rhombohedral Pt₄GaAl₃ (space group No. 146) | r²SCAN | ΔE_hull 10 meV/atom | E_coh 5.54 eV atom⁻¹ | DOS at EF 0.17 per eV per atom | bare Sommerfeld coefficient 3.20 mJ/(mol K²) | crystal density 13.24 g/cc | SOC-corrected formation energy -0.967 eV atom⁻¹
orthorhombic Sc₄Ru₃Co (space group No. 69) | PBEsol+DMFT | coefficient of the T-linear term in the electronic heat capacity 15.728 mJ/(mol K²)
RhCu2Sn4 (space group R-3m) | r²SCAN | ΔE_hull 79 meV/atom | E_coh 3.85 eV atom⁻¹ | DOS at EF 0.37 per eV per atom | bare Sommerfeld coefficient 6.02 mJ/(mol K²) | crystal density 8.34 g/cc | SOC-corrected formation energy -0.093 eV atom⁻¹
tetragonal Nb₃MoCo₂Cu₂ (space group No. 99) | PBEsol+DMFT | coefficient of the T-linear term in the electronic heat capacity 30.096 mJ/(mol K²)